InGa2N3 (Imm2) by DFT (r2SCAN) => conventional cell volume 152.4 Å³, number of atoms in the cell 12
WMoN2 (Pmc21) by optB86b-vdW => conventional cell volume 80.71 Å³, number of formula units Z 2, volume per atom 10.09 Å³
ZrHfSi2 (Pmn21) by DFT (PBEsol) => conventional cell volume (8 atoms) 136.2 Å³
B19 TiAu (Pmma) by hybrid DFT (HSE06) => conventional cell volume 67.69 Å³, number of atoms in the cell 4
Ta2NiGe (P21/m) by r2SCAN+rVV10 => conventional cell volume (8 atoms) 121.2 Å³
NaCa2Cu2Si2 (Immm) by DFT (r2SCAN) => conventional cell volume 318.6 Å³, number of formula units Z 2
Bi4As2S3 (P-3m1) by HSE06+D3 => conventional cell volume (Z = 1) 237.3 Å³, volume per atom 26.37 Å³
Al2BNP2 (Cm) by DFT-LDA => conventional cell volume (Z = 2) 162.4 Å³
Eu2SrTi3O9 (P63/mmc) by PBE+U => conventional cell volume (30 atoms) 380.1 Å³
BaZnAuGa2 (Imm2) by PET-OMat-S (machine-learned potential) => conventional cell volume (Z = 2) 232.9 Å³
InAl2P3 (I-4m2) by GFN1-xTB (tight binding) => conventional cell volume (12 atoms) 277.0 Å³
PuOsB4 (Cmmm) by DFT (r2SCAN) => conventional cell volume 247.7 Å³, number of atoms in the cell 24, volume per atom 10.32 Å³
BaCa2Ni3Sn3Ge6 (Fmm2) by DFT (PBEsol) => conventional cell volume 1216 Å³, number of formula units Z 4, volume per atom 20.27 Å³
Ta3Nb3C2B4 (P-3m1) by MACE-MPA-0 (machine-learned potential) => conventional cell volume 143.0 Å³, number of formula units Z 1, volume per atom 11.92 Å³
Hf2WN3 (Immm) by DFT (PBEsol) => conventional cell volume 130.8 Å³, number of formula units Z 2
CuAlSeTe (I212121) by PET-OMat-S (machine-learned potential) => conventional cell volume (Z = 4) 400.4 Å³
inverse perovskite Ti3InC by DFT (r2SCAN) => conventional cell volume 75.97 Å³, number of formula units Z 1, volume per atom 15.19 Å³
NiCo5Pd2 (P3m1) by DFT-LDA => conventional cell volume (Z = 1) 89.91 Å³
wurtzite InN (P63mc) by DFT (PBEsol) => conventional cell volume (4 atoms) 61.88 Å³, volume per atom 15.47 Å³
ZnSnSe2 (Pm) by BLYP => conventional cell volume 120.1 Å³, number of formula units Z 1, volume per atom 30.02 Å³
TaMo2N3 (P-31m) by DFT (PBEsol) => conventional cell volume (12 atoms) 120.7 Å³
Hf4NbC4 (I4/m) by DFT (r2SCAN) => conventional cell volume (18 atoms) 243.0 Å³, volume per atom 13.50 Å³
Ga3AsN2 (P3m1) by DFT (PBEsol) => conventional cell volume (Z = 1) 87.94 Å³
PtSn2Se6 (R-3) by HSE06+D3 => conventional cell volume (hexagonal axes) 621.8 Å³, number of formula units Z 3
NiCu14Au (Amm2) by DFT (r2SCAN) => conventional cell volume 377.6 Å³, number of formula units Z 2
Rh3Sn4Sb3O20 (Cmm2) by DFT-LDA => conventional cell volume (Z = 2) 675.0 Å³, volume per atom 11.25 Å³
La6N4SeS (C2/m) by DFT (r2SCAN) => conventional cell volume (24 atoms) 507.1 Å³
Zr2AlSi (Amm2) by DFT (r2SCAN) => conventional cell volume (Z = 2) 150.2 Å³
SrCaPt (Pnma) by DFT (r2SCAN) => conventional cell volume 340.4 Å³, number of formula units Z 4
Na4Li3Se (P4/nmm) by DFT (r2SCAN) => conventional cell volume (16 atoms) 469.4 Å³
Hg2SSe (P-4m2) by revPBE+D3(BJ) => conventional cell volume 110.0 Å³, number of atoms in the cell 4, volume per atom 27.49 Å³
MoHS (P21/m) by r2SCAN+rVV10 => conventional cell volume 86.46 Å³, number of atoms in the cell 6